At the r2SCAN level, CaTiTaIr$_{2}$ intermetallic (No. 119) shows a nearest-neighbour Ta–Ir distance of 2.56 Å, a nearest-neighbour Ti–Ir distance of 2.56 Å and a nearest-neighbour Ca–Ir distance of 3.33 Å.

According to r2SCAN, Ce2Fe12P7 (P-6) has a nearest-neighbour Fe–P distance of 2.16 Å and a nearest-neighbour Ce–P distance of 2.88 Å.

According to r2SCAN, Sr$_{2}$Rh$_{4}$InSb$_{3}$ (strontium rhodium indium antimonide) (No. 115) has a nearest-neighbour Rh–Sb distance of 2.59 Å, a nearest-neighbour Rh–In distance of 2.66 Å and a nearest-neighbour Sr–Sb distance of 3.45 Å.

According to r2SCAN+U, LiAgMnCl4 (Imma) has a nearest-neighbour Mn–Cl distance of 2.51 Å, a nearest-neighbour Ag–Cl distance of 2.52 Å and a nearest-neighbour Li–Cl distance of 2.54 Å.

According to r2SCAN, Mg$_{2}$RhIn intermetallic (No. 119) has a nearest-neighbour Mg–In distance of 2.88 Å and a nearest-neighbour Mg–Rh distance of 2.88 Å.

At the r2SCAN+rVV10 level, C8H8O (P21/c) shows a nearest-neighbour C–H distance of 1.08 Å, a nearest-neighbour C–O distance of 1.23 Å and a closest C–C contact distance of 1.39 Å.

At the r2SCAN level, RaMg$_{2}$OsH$_{8}$ (radium magnesium osmium hydride) (No. 131) shows a nearest-neighbour Os–H distance of 1.69 Å, a nearest-neighbour Mg–H distance of 1.96 Å and a nearest-neighbour Ra–H distance of 2.72 Å.

According to r2SCAN+rVV10, K$_{2}$SrCeSe$_{4}$ (potassium strontium cerium selenide) (No. 10) has a nearest-neighbour Ce–Se distance of 2.83 Å, a nearest-neighbour Sr–Se distance of 3.07 Å and a nearest-neighbour K–Se distance of 3.23 Å.

According to r2SCAN+rVV10, Ba(OH)I (Pnma) has a nearest-neighbour O–H distance of 0.97 Å, a nearest-neighbour Ba–O distance of 2.61 Å and a nearest-neighbour H–I distance of 3.15 Å.

According to r2SCAN+rVV10, Sn(NH$_{3}$)$_{2}$F$_{4}$ (No. 14) has a nearest-neighbour N–H distance of 1.02 Å, a nearest-neighbour H–F distance of 1.84 Å and a nearest-neighbour Sn–F distance of 1.97 Å.

At the r2SCAN+U+rVV10 level, KCoMnCl$_{6}$ (potassium cobalt manganese chloride) (No. 1) shows a nearest-neighbour Mn–Cl distance of 2.31 Å, a nearest-neighbour Co–Cl distance of 2.36 Å and a nearest-neighbour K–Cl distance of 3.06 Å.

According to r2SCAN, SrCaZnP2 (Cmc21) has a nearest-neighbour Zn–P distance of 2.45 Å, a nearest-neighbour Ca–P distance of 2.82 Å and a nearest-neighbour Sr–P distance of 3.05 Å.

According to r2SCAN+rVV10, BaBiSe$_{2}$F (No. 129) has a nearest-neighbour Bi–Se distance of 2.61 Å and a nearest-neighbour Ba–F distance of 2.63 Å.

At the r2SCAN level, Y$_{4}$PSe$_{2}$S (No. 10) shows a nearest-neighbour Y–P distance of 2.73 Å, a nearest-neighbour Y–S distance of 2.77 Å and a nearest-neighbour Y–Se distance of 2.92 Å.

According to r2SCAN, TaMnFe intermetallic (No. 74) has a closest Fe–Fe contact distance of 2.40 Å, a nearest-neighbour Mn–Fe distance of 2.43 Å and a nearest-neighbour Ta–Mn distance of 2.83 Å.

At the r2SCAN level, SrCa$_{3}$Pu$_{2}$N$_{6}$ (strontium calcium plutonium nitride) (No. 12) shows a nearest-neighbour Pu–N distance of 2.04 Å, a nearest-neighbour Ca–N distance of 2.33 Å and a nearest-neighbour Sr–N distance of 2.52 Å.

At the r2SCAN level, TiRuIrAl intermetallic (No. 216) shows a nearest-neighbour Ru–Al distance of 2.62 Å, a nearest-neighbour Ti–Ir distance of 2.62 Å and a nearest-neighbour Ti–Ru distance of 2.62 Å.

According to r2SCAN+rVV10, Ba3AlS4Br (Pnma) has a nearest-neighbour Al–S distance of 2.21 Å, a nearest-neighbour Ba–S distance of 3.03 Å and a nearest-neighbour Ba–Br distance of 3.27 Å.

According to r2SCAN, NiPt$_{5}$ intermetallic (No. 123) has a nearest-neighbour Ni–Pt distance of 2.60 Å and a closest Pt–Pt contact distance of 2.76 Å.

At the r2SCAN+rVV10 level, C$_{8}$H$_{8}$N$_{2}$O (No. 2) shows a nearest-neighbour H–N distance of 1.04 Å, a nearest-neighbour C–H distance of 1.08 Å, a nearest-neighbour C–N distance of 1.16 Å, a nearest-neighbour C–O distance of 1.25 Å and a closest C–C contact distance of 1.38 Å.

According to r2SCAN, K2Rh2NpS6 (C2/m) has a nearest-neighbour Rh–S distance of 2.41 Å, a nearest-neighbour Np–S distance of 2.68 Å and a nearest-neighbour K–S distance of 3.12 Å.

According to r2SCAN, LaHg$_{2}$ intermetallic (No. 191) has a closest Hg–Hg contact distance of 2.90 Å and a nearest-neighbour La–Hg distance of 3.42 Å.

At the r2SCAN+rVV10 level, Sr$_{4}$P$_{3}$ (strontium phosphide) (No. 220) shows a nearest-neighbour Sr–P distance of 3.06 Å.

According to r2SCAN+U, Br6 Mg1 Na1 U1 (P$\bar{3}$1c) has a nearest-neighbour Mg–Br distance of 2.70 Å, a nearest-neighbour U–Br distance of 2.93 Å and a nearest-neighbour Na–Br distance of 3.03 Å.